DFT results

r²SCAN gives YPd2Sn4 (#62) a ΔH_f of -0.52 eV per atom.

r²SCAN gives YPb2 (#141) a ΔH_f of -0.50 eV per atom. When YPb2 (phase not stated) is measured, the formation enthalpy is -111.7 kJ/mol (direct isoperibol calorimetry).